Calculated properties

| Formula | Space group | Method | Remark | Result |
|---|---|---|---|---|
| HfTa₃CN₂ | Imm2, #44 | PET-OMAD-S (machine-learned potential) | - | volume of the conventional unit cell 169.1 Å³; number of formula units Z 2 |
| LaMgAuSb2 | P3m1 | PBE0 | - | volume of the conventional unit cell (5 atoms) 139.1 Å³ |
| CsSr₂LaNi₈P₈ | P4/nmm, #129 | r2SCAN | - | volume of the conventional unit cell (40 atoms) 702.8 Å³; volume per atom 17.57 Å³ |
| PdNi₃SiGe₃ | Pm, #6 | MACE-MPA-0 (machine-learned potential) | - | volume of the conventional unit cell (8 atoms) 111.6 Å³ |
| TbNi₂B₂C | I4/mmm, #139 | PET-OMat-S (machine-learned potential) | - | volume of the conventional unit cell 130.9 Å³; number of formula units Z 2; volume per atom 10.91 Å³ |
| Lu₁₂Y₁₁AgO₂₄(O₂)₁₂ | Cm, #8 | HSEsol | - | volume of the conventional unit cell (144 atoms) 1752 Å³ |
| TiWO₄ | I4̄m2, #119 | vdW-DF-C09 | - | volume of the conventional unit cell 129.7 Å³; number of formula units Z 2 |
| Cs2CaZn2Se3S | Cm | PBEsol | - | volume of the conventional unit cell (18 atoms) 501.6 Å³ |
| BaZnO₂ | P3₁21, #152 | rigid-ion Morse (force field) | - | volume of the conventional unit cell (Z = 3) 204.9 Å³ |
| NaCuInGaTe₄ | I4̄, #82 | r2SCAN+rVV10+SOC | - | volume of the conventional unit cell 506.9 Å³; number of atoms in the cell 16 |
| LaPdGeN | P4/nmm, #129 | optPBE-vdW | - | volume of the conventional unit cell (8 atoms) 143.9 Å³ |
| MnAl2Ge | P63/mmc | PBEsol | - | volume of the conventional unit cell (Z = 2) 113.9 Å³; volume per atom 14.23 Å³ |
| Cu₃MnS₄ | P4̄3m, #215 | r2SCAN | - | volume of the conventional unit cell 157.6 Å³; number of formula units Z 1; volume per atom 19.70 Å³ |
| Ca5Cu6O12 | P2/c | r2SCAN+U | - | volume of the conventional unit cell 560.7 Å³; number of formula units Z 2; volume per atom 12.19 Å³ |
| Sr₃Tm₂Si₅ | P2₁/m, #11 | r2SCAN | - | volume of the conventional unit cell 488.4 Å³; number of formula units Z 2 |
| CdS | P4₂/mnm, #136 | LDA | - | volume of the conventional unit cell 205.7 Å³; number of atoms in the cell 8 |
| Mg₆As | P4/mmm, #123 | r2SCAN | - | volume of the conventional unit cell (7 atoms) 165.5 Å³ |
| KLiO | Cmce, #64 | PET-OMAD-S+D3(BJ) (machine-learned potential) | - | volume of the conventional unit cell (24 atoms) 322.1 Å³ |
| HfTi6Bi | Amm2 | r2SCAN | - | volume of the conventional unit cell 303.4 Å³; number of atoms in the cell 16 |
| LaCoPdSb₂ | P4/nmm, #129 | SevenNet-0 (machine-learned potential) | - | volume of the conventional unit cell (Z = 2) 214.5 Å³; volume per atom 21.45 Å³ |
| Ta₃B₂Si | P3̄m1, #164 | LDA | - | volume of the conventional unit cell (Z = 1) 79.45 Å³ |
| Pd₄GeSi₃ | Pm, #6 | PET-OMat-S (machine-learned potential) | - | volume of the conventional unit cell 123.7 Å³; number of atoms in the cell 8 |
| LaNiGa₂ | I4₁/amd, #141 | r2SCAN | - | volume of the conventional unit cell 632.0 Å³; number of atoms in the cell 32 |
| Co₅NiPt₃ | P31m, #157 | SOGGA11 | - | volume of the conventional unit cell 117.5 Å³; number of formula units Z 1 |
| K2In2Al3F13 | P-1 | r2SCAN+rVV10 | - | volume of the conventional unit cell 555.2 Å³; number of atoms in the cell 40 |
| Cs2HfPCl | P-6m2 | r2SCAN | - | volume of the conventional unit cell (Z = 1) 200.2 Å³ |
| SrHfN₂ | P4/nmm, #129 | r2SCAN | - | volume of the conventional unit cell (8 atoms) 132.9 Å³ |
| Sr₄CaO₅ | I4/m, #87 | r2SCAN | - | volume of the conventional unit cell 329.8 Å³; number of atoms in the cell 20 |
| CdCoTe₂ | P4̄m2, #115 | PBE | - | volume of the conventional unit cell (Z = 1) 121.5 Å³ |
| PbCdHgSn2S5 | I4mm | r2SCAN+rVV10 | doubtful: the cells may differ in a second way, such as a distortion that only some of them made, so their differences needn't come from the stated change | volume of the conventional unit cell (Z = 2) 463.7 Å³ |
| AlIn₂GaO₆ | P6̄m2, #187 | r2SCAN | - | volume of the conventional unit cell 111.9 Å³; number of formula units Z 1 |
| MgCd₂HgS₄ | P3m1, #156 | PET-OMat-S (machine-learned potential) | - | volume of the conventional unit cell 204.5 Å³; number of formula units Z 1; volume per atom 25.57 Å³ |